Computed values

Cu₆SbAsS₈ in P4̄2m was studied in r2SCAN, where its net magnetic moment equals 0.00 μB/formula unit. Pb5O4 in P4/n was studied in r2SCAN+rVV10, where its net magnetic moment equals 0.00 μB/formula unit. Within r2SCAN+rVV10, PtSi₂P₄ in Pca2₁ is found to have a net magnetic moment of 0.00 μB/formula unit. InCrO₂ in R3̄m was studied in r2SCAN+U, where its net magnetic moment equals 0.00 μB/formula unit. RhSbS in P2₁3 was studied in HSE06, where its net magnetic moment equals 0.00 μB/formula unit. Ta₄BTe₈ in Pbam was studied in r2SCAN+rVV10, where its net magnetic moment equals 0.00 μB/formula unit. Within r2SCAN, HfTiFe₂Co₂Al₂ in P4̄m2 is found to have a net magnetic moment of 0.00 μB/formula unit. Within HSEsol, NaTlSe₂ in I4/mcm is found to have a net magnetic moment of 0.00 μB/formula unit. Within HSE06, Ba₃Gd₂W₂O₁₂ in Pn3̄m (remark: the magnetic order is undecided) is found to have a net magnetic moment of 14.00 μB/formula unit. Within revTPSS, zircon-type ytterbium(III) phosphate is found to have a net magnetic moment of 1.00 μB/formula unit. Within r2SCAN, Y3Zr4Pd8 in I4/mmm is found to have a net magnetic moment of 0.00 μB/formula unit. Within PBE+U, EuMnS₂ in Pnma is found to have a net magnetic moment of 0.00 μB/formula unit. Within r2SCAN, Sm₈RhPd₇Sb₁₆ in I4̄m2 (remark: 4f moments left out) is found to have a net magnetic moment of 0.00 μB/formula unit. Within r2SCAN, Pt₃PbSn₅ in Imm2 is found to have a net magnetic moment of 0.00 μB/formula unit. Within TPSS, PtNi₄ in I4/m is found to have a net magnetic moment of 2.96 μB/formula unit. NaMo₆Cl₁₃ in P1̄ was studied in r2SCAN+U+rVV10, where its net magnetic moment equals 0.00 μB/formula unit. Within r2SCAN, Sr₃CaRu₂H₁₂ in P4̄m2 is found to have a net magnetic moment of 0.00 μB/formula unit. PdZrSe₂ in P3m1 was studied in r2SCAN, where its net magnetic moment equals 0.00 μB/formula unit. Within r2SCAN, W3Mo in Fm-3m is found to have a net magnetic moment of 0.00 μB/formula unit. Within r2SCAN+U+rVV10, FePdBr₇ in Pc is found to have a net magnetic moment of 0.00 μB/formula unit. Within PBEsol, FeCo₉ in P6̄m2 (remark: another spin order may be lower) is found to have a net magnetic moment of 16.67 μB/formula unit. GdAgO₂ in R3̄m was studied in PBEsol+U+SOC (remark: other calculations of this phase find no net moment), where its net magnetic moment equals 6.96 μB/formula unit. Within GAM, RbFeSe₂ in C2/c is found to have a net magnetic moment of 0.00 μB/formula unit. Within PBEsol, perovskite YTiO₃ in Pnma is found to have a net magnetic moment of 1.0 μB/formula unit.